First-principles data

Within r2SCAN meta-GGA, Ga6 Y5 (Cmmm) is found to have a total magnetic moment per atom of 0.11 μB/atom. Within HSE06 hybrid DFT, a (110) slab of Al1 Pt1 Ru1 Zn1 (F-43m) (17.0 Å film) (remark: doubtful) is found to have a DOS within ~0.2 eV of EF of 0.306 states/eV per atom. Within r2SCAN meta-GGA, Gd2Ti2O7 (Cmc21) (remark: has imaginary modes) is found to have a frequency of the most unstable phonon mode of -77 cm-1, a phonon cutoff frequency of 885 cm-1 and a highest LO phonon frequency at Γ of 885 cm-1. Ce2 Fe17 N3 (R-3m) was studied in r2SCAN meta-GGA, where its volume magnetization μ0M equals 1.80 T and its spin polarization of the density of states at the Fermi level equals -20 %. Within r2SCAN with HSE06 band edges, an O vacancy (VO) in Ga1 O5 Sr1 Ta1 (C2/c) (site 8f at 0.2 0.44 0.91) (remark: further charges may be stable) is found to have an emission bandwidth at 300 K for hole capture by a center of charge 0 of 0.72 eV. C14H10N2O6V (P-1) was studied in r2SCAN+rVV10, where its energy above the convex hull equals 185 meV/atom, its crystal binding energy relative to isolated atoms equals 5.44 eV per atom and its mass density equals 1.77 g cm⁻³. FrH2I (Pmmn) was studied in HSE06 hybrid DFT, where its calculated bandgap equals 5.28 eV. Within r2SCAN meta-GGA, MgHg(SO4)2 (C2/m) is found to have a DOS effective mass md* of the conduction band of 0.90 m₀, a CB effective density of states at 300 K of 2.1e+19 cm⁻³, an energy separation to the next conduction band of 4.09 eV, a mh of 2.2 m₀, a hole density-of-states effective mass of 2.3 m₀ and a hole effective density of states (Nv) at 300 K of 8.9e+19 cm⁻³. Within r2SCAN+rVV10, Ba1 Bi2 Cs2 In1 (Pmc21) is found to have an average partial charge on cesium by Bader partitioning of 0.63 e, an average partial charge on barium by Bader partitioning of 1.27 e, an average partial charge on indium by Bader partitioning of 0.01 e and an average partial charge on bismuth by Bader partitioning of -1.27 e. Be1 Te2 Zn1 (R3m) was studied in r2SCAN+rVV10, where its electron effective mass equals 0.35 m₀. Sr2GaNbO6 (I4/m) was studied in r2SCAN meta-GGA, where its percentage change in lattice constant a for a volume change of 1% equals 0.35 and its Δc/c (%) per 1% ΔV/V equals 0.29. Ca1 Cd2 O3 (Cmcm) was studied in phonons at Γ and the response to a field (r2SCAN), where its static dielectric constant εs (AMSET input) equals 10.8 and its effective PO phonon energy ħω_PO equals 60 meV.